Calculated properties

When BiBr3 (space group R-3) is calculated with r2SCAN+D4, the cell volume V (hexagonal axes) is 865.0 Å³, the number of formula units Z is 6 and the volume per atom is 36.04 Å³.
When AlGa2BAs4 (space group Cm, No. 8) is calculated with r²SCAN, the volume of the conventional unit cell is 325.4 Å³ and the number of formula units Z is 2.